Simulation summary

Compound  Symmetry  Method  Rms displacement at 298 K (Cd, c) [Å]  Rms displacement at 298 K (Cd, perpendicular to c) [Å]  Rms displacement at 298 K (Si, c) [Å]  Rms displacement at 298 K (Si, perpendicular to c) [Å]  Rms displacement at 298 K (As, c) [Å]  Rms displacement at 298 K (As, perpendicular to c) [Å]
chalcopyrite CdSiAs2  I-42d  r2SCAN  0.128  0.119  0.089  0.090  0.100  0.093